When SrNbRuAs2 (I-4m2) is calculated with r2SCAN, the imaginary part of the interband dielectric function at 0.5 eV is 25, the imaginary part of the interband dielectric function at 0.75 eV is 23, the imaginary part of the interband dielectric function at 1 eV is 20, the imaginary part of the interband dielectric function at 1.25 eV is 20, the imaginary part of the interband dielectric function at 1.5 eV is 13 and the imaginary part of the interband dielectric function at 2 eV is 15.
When Pd5Ni4 (#71) (FM) is calculated with rMS-RPBEl, the total magnetic moment per atom is 0.58 Bohr magnetons per atom.